BaZnAsH (space group P3m1) | r²SCAN | unit cell volume 82.52 Å³ | number of formula units Z 1
InGa2AlAs4 (space group C2) | r²SCAN+rVV10 | unit cell volume 381.4 Å³ | number of atoms in the cell 16 | volume per atom 23.84 Å³
InGa2PBi2 (space group I-4m2) | GGA-PBEsol | unit cell volume (12 atoms) 350.9 Å³ | volume per atom 29.24 Å³
Cd2AsCl (space group R3m) | CHGNet 0.3.0+D3(BJ) (machine-learned potential) (remark: doubtful: it relaxed to a cell whose proportions differ from the given one's by over 8%) | unit cell volume (hexagonal axes) 337.0 Å³ | number of atoms in the cell 12
YCuZnP2 (space group P3m1) | GGA-PBE | unit cell volume 89.60 Å³ | number of formula units Z 1 | volume per atom 17.92 Å³
Zr4Cd (space group C2/m) | r²SCAN | unit cell volume 227.9 Å³ | number of formula units Z 2
NaSr2TlCl6 (space group R3) | r²SCAN | unit cell volume (hexagonal axes) 949.0 Å³ | number of formula units Z 3 | volume per atom 31.63 Å³
C14H6Mn2O6 (space group P-1) | rVV10 | unit cell volume (28 atoms) 324.2 Å³ | volume per atom 11.58 Å³
Sc2AlN3 (space group Immm) | PET-OMAD-S (machine-learned potential) | unit cell volume (Z = 2) 123.2 Å³
Cd2SeTe (space group R-3m) | GGA-PBE | unit cell volume (hexagonal axes) 315.1 Å³ | number of atoms in the cell 12
Al4PSb3 (space group Amm2) | PET-OMAD-S (machine-learned potential) | unit cell volume 427.3 Å³ | number of atoms in the cell 16
Sc6Co7Al16 (space group Fm-3m) | GGA-PBE | unit cell volume 1755 Å³ | number of atoms in the cell 116 | volume per atom 15.13 Å³